Calculated properties

* Hg3Zn3Se4Te2 (P3m1): Stillinger-Weber (force field) unit cell volume (Z = 1) 324.1 Å³
* MgGa2O2 (Cm): r2SCAN meta-GGA unit cell volume 1990 Å³, number of formula units Z 32